DFT results

monoclinic NbYbO4 was studied in r2SCAN and HSE06, where its high-frequency dielectric constant equals 4.38, its ionic dielectric constant equals 14.8, its refraction index equals 2.09, its optical anisotropy Δn equals 0.098, its reflectance in the transparent region below the gap equals 0.125 and its electronic polarizability equals 9.03 Å³ per formula unit.

MgAl2Te2Se2 in C2 was studied in HSE06, where its high-frequency dielectric constant equals 5.66, its refraction index equals 2.38, its optical anisotropy Δn equals 0.015, its reflectance in the transparent region below the gap equals 0.167 and its electronic polarizability equals 29.1 Å³ per formula unit.

Within r2SCAN and r2SCAN+rVV10, P2S7 in No. 2 is found to have a high-frequency dielectric constant of 5.11, an ionic dielectric constant of 1.04, a refraction index of 2.26, an optical anisotropy Δn of 0.361, a reflectance in the transparent region below the gap of 0.149 and an electronic polarizability of 29.6 Å³ per formula unit.

Within HSE06, Nb2SrO6 in No. 14 is found to have a high-frequency dielectric constant of 4.41, a refraction index of 2.10, an optical anisotropy Δn of 0.157, a reflectance in the transparent region below the gap of 0.126 and an electronic polarizability of 15.2 Å³ per formula unit.